DFT results

| crystal | symmetry | theory | result |
|---|---|---|---|
| Si2VMo2N5 | R3m | PET-OMAD-S (machine-learned potential) | cell volume V (hexagonal axes) 262.3 Å³; number of formula units Z 3 |
| CoPd3GeSi3 | Pm | PET-OMat-S (machine-learned potential) | cell volume 116.7 Å³; number of formula units Z 1 |
| MgCdHg2S4 | I-42m | DFT-PBEsol | conventional cell volume (16 atoms) 390.9 Å³; volume per atom 24.43 Å³ |
| Au2HgSiSe4 | I-42m | MACE-MPA-0 (machine-learned potential) | unit cell volume 422.1 Å³; number of atoms in the cell 16 |
| LiIrO2 | R-3m | DFT (r2SCAN) | cell volume V (hexagonal axes, 12 atoms) 117.8 Å³ |
| ZnPbSSe | P3m1 | rev-vdW-DF2 | conventional cell volume 113.4 Å³; number of formula units Z 1 |
| Pd5Mg3 | Pbam | PET-OMat-S (machine-learned potential) | cell volume 253.4 Å³; number of atoms in the cell 16 |
| ZrTa2C3 | P-3m1 | DFT-PBE | unit cell volume 69.76 Å³; number of formula units Z 1 |
| Ti3Pt | Pm-3m | EAM (force field) | unit-cell volume 67.70 Å³; number of atoms in the cell 4 |
| ZrAu2 | I4/mmm | DFT-PBEsol | cell volume 109.4 Å³; number of atoms in the cell 6 |
| Ir2Ni | Pnma | DFT (r2SCAN) | volume of the conventional unit cell 157.9 Å³; number of atoms in the cell 12 |
| beta-tridymite SiO2 | P63/mmc | CHGNet 0.3.0+D3(BJ) (machine-learned potential) | unit cell volume (Z = 4) 206.0 Å³ |